CuHg2AlTe4 (space group Pmn21) by r²SCAN+rVV10 with the gap of HSE06, with independent particles → film's extinction coefficient k at 365 nm 1.54, film's refractive index n at 365 nm 3.07
Pd3Ag8 (space group C2/m) by r²SCAN, with independent particles → film's extinction coefficient k at 365 nm 2.24, film's refractive index n at 365 nm 1.58
YHf3N4 (space group P63/mmc) by r²SCAN, with independent particles → film's extinction coefficient k at 365 nm 0.70, film's refractive index n at 365 nm 1.62